Simulation summary

Crystal & Space group & Method & CIELAB lightness & a* & b* & CIELAB chroma C* \\
\hline
YSnTe3 & C2/m & r2SCAN+rVV10 & 74 & -2 & 0.00 & 2 \\